Task: estimate the r²SCAN result for SrBe₂As₂ (space group P3̄m1, No. 164).
Answer: unit cell volume (Z = 1) 95.70 Å³

Task: estimate the PBEsol result for KRb5Ag2Br4 (space group C2/m).
Answer: cell volume 981.4 Å³ and number of atoms in the cell 24

Task: estimate the MACE-MPA-0 (machine-learned potential) result for ordered PtGe₀.₁₂₅Si₀.₈₇₅ (space group Cm, No. 8).
Answer: unit-cell volume (32 atoms) 492.2 Å³

Q: What does r²SCAN give for La2Ni2I (space group C2/m)?
A: The unit cell volume is 264.7 Å³ and the number of formula units Z is 2.

Task: estimate the r²SCAN result for CeAgSe₂ (space group I4₁md, No. 109).
Answer: cell volume 431.2 Å³ and number of atoms in the cell 16

Q: What does rev-vdW-DF2 give for RuCo₂Si₆ (space group P3̄m1, No. 164)?
A: The conventional cell volume (Z = 1) is 121.3 Å³ and the volume per atom is 13.48 Å³.

Q: What does WC give for indium phosphide (space group I4/mcm, No. 140)?
A: The unit cell volume (Z = 8) is 330.8 Å³.

Q: What does r²SCAN give for Ti₃GaB₄ (space group Pmmm, No. 47)?
A: The unit cell volume is 81.31 Å³ and the number of atoms in the cell is 8.

Q: What does vdW-DF-C09 give for In₃AsSb₂ (space group Imm2, No. 44)?
A: The unit cell volume is 394.7 Å³, the number of formula units Z is 2 and the volume per atom is 32.90 Å³.

Task: estimate the PBEsol result for TiWO₄ (space group I4̄m2, No. 119).
Answer: unit cell volume (Z = 2) 129.4 Å³ and volume per atom 10.78 Å³

Q: What does PBEsol give for TiNb₅C₅ (space group Cm, No. 8)?
A: The unit-cell volume (Z = 2) is 260.5 Å³ and the volume per atom is 11.84 Å³.

Task: estimate the r²SCAN result for LaPt2Al2 (space group P4/nmm).
Answer: conventional cell volume 195.0 Å³ and number of atoms in the cell 10

Task: estimate the HSE06 result for scheelite-type strontium molybdate.
Answer: unit cell volume 354.0 Å³ and number of formula units Z 4

Q: What does PBE give for La2FeNiGa4 (space group Amm2)?
A: The volume of the unit cell (16 atoms) is 325.2 Å³.

Q: What does PBE give for Ir₂CoSn₇ (space group I4/mmm, No. 139)?
A: The unit-cell volume is 842.0 Å³ and the number of atoms in the cell is 40.

Task: estimate the HSEsol result for ordered AlSb₀.₅P₀.₅ (space group I4̄2d, No. 122).
Answer: volume of the conventional unit cell 385.3 Å³, number of atoms in the cell 16 and volume per atom 24.08 Å³